Computed values

Mg₃ZnS₄ (Cmmm) was studied in SevenNet-0 (machine-learned potential), where its cell volume V (16 atoms) equals 280.5 Å³.
Within MACE-MPA-0 (machine-learned potential), Ba₃AlO₅ (I4/mcm) is found to have a cell volume V of 637.4 Å³ and a number of atoms in the cell of 36.
CsRb₂Ag₃P₂ (R-3m) was studied in PET-OMat-S (machine-learned potential), where its cell volume V (hexagonal axes) equals 746.7 Å³ and its number of atoms in the cell equals 24.
Within HSE06, La₄SnSe₂S (I4/mmm) is found to have a cell volume V (Z = 2) of 469.2 Å³.
Within r2SCAN, ZnAlCrS4 (P4122) is found to have a cell volume V of 500.6 Å³, a number of atoms in the cell of 28 and a volume per atom of 17.88 Å³.
Ga4NP2As (P-4m2) was studied in GFN1-xTB (tight binding), where its cell volume V equals 162.1 Å³ and its number of formula units Z equals 1.
Within r2SCAN, CuFe₂IO₆ (R3) (remark: not the ground state) is found to have a cell volume V (hexagonal axes, 30 atoms) of 345.4 Å³.
barium disulfide (Cmcm) was studied in PBEsol, where its cell volume V (Z = 4) equals 364.4 Å³.
CaAs₃ (C2/m) was studied in HISS+SOC, where its cell volume V equals 374.5 Å³ and its number of atoms in the cell equals 16.
ZnNi5 (Cmmm) was studied in rVV10, where its cell volume V (Z = 2) equals 136.9 Å³.
Within optPBE-vdW, Bi2STeCl2 (P3m1) is found to have a cell volume V of 191.5 Å³, a number of formula units Z of 1 and a volume per atom of 31.92 Å³.
B₂AsBi (P-4m2) was studied in PBEsol, where its cell volume V equals 66.72 Å³ and its number of formula units Z equals 1.
WIrSi (Pnma) was studied in PBE, where its cell volume V (Z = 4) equals 172.4 Å³ and its volume per atom equals 14.37 Å³.
InGaSeTe (R3m) was studied in PET-OMAD-S+D3(BJ) (machine-learned potential), where its cell volume V (hexagonal axes) equals 662.1 Å³ and its number of atoms in the cell equals 24.
Within LDA, YAgO₂ (P6₃/mmc) is found to have a cell volume V (Z = 2) of 124.4 Å³.
Cs₂HfO₃ (P6₃/mcm) was studied in HSE06, where its cell volume V equals 449.0 Å³, its number of formula units Z equals 4 and its volume per atom equals 18.71 Å³.
Within r2SCAN, Sc8Fe2InGa5 (I4/mmm) is found to have a cell volume V of 580.1 Å³ and a number of atoms in the cell of 32.
KCu₄S₃ (P4/mmm) was studied in HSEsol, where its cell volume V (Z = 1) equals 135.4 Å³.
Mg₄BeSi₁₀O₂₅ (Ccc2) was studied in r2SCAN, where its cell volume V equals 2211 Å³ and its number of atoms in the cell equals 160.
HfZr3S8 (P-3m1) was studied in PBE+D3(BJ), where its cell volume V (12 atoms) equals 261.4 Å³.
Sr₃Ag₄Au₂ (C2/m) was studied in r2SCAN, where its cell volume V equals 468.7 Å³ and its number of atoms in the cell equals 18.
Er₂Pd₃Ga₅ (Cmc2₁) was studied in r2SCAN, where its cell volume V equals 704.8 Å³, its number of formula units Z equals 4 and its volume per atom equals 17.62 Å³.
Sn₂SeS (Pmc2₁) was studied in r2SCAN+rVV10, where its cell volume V equals 207.6 Å³ and its number of formula units Z equals 2.
Zr₂TiN₃ (Immm) was studied in PBEsol, where its cell volume V equals 132.0 Å³, its number of formula units Z equals 2 and its volume per atom equals 11.00 Å³.
Within PET-OMat-S (machine-learned potential), MgLi₂SiSe₄ (I-42m) is found to have a cell volume V (16 atoms) of 383.0 Å³.
Mn13Pd7Cu (Imm2) was studied in r2SCAN, where its cell volume V (42 atoms) equals 614.0 Å³ and its volume per atom equals 14.62 Å³.
TiMn₄Mo (F-43m) was studied in PET-OMat-S (machine-learned potential), where its cell volume V equals 299.7 Å³ and its number of formula units Z equals 4.
Within r2SCAN, Hf₅Ge₃ (P6₃/mcm) is found to have a cell volume V of 303.4 Å³ and a number of formula units Z of 2.
Within optB86b-vdW, MoCoAl5 (P4/mmm) is found to have a cell volume V of 104.2 Å³ and a number of atoms in the cell of 7.
Within PBEsol, LaLu₃As₄ (Cmmm) is found to have a cell volume V of 380.0 Å³ and a number of atoms in the cell of 16.
Pb₄GeS₅ (I4) was studied in PET-MAD-S 1.6 (machine-learned potential), where its cell volume V (Z = 2) equals 516.9 Å³ and its volume per atom equals 25.84 Å³.
YZn₂Ga (Amm2) was studied in PBEsol, where its cell volume V (Z = 4) equals 283.5 Å³ and its volume per atom equals 17.72 Å³.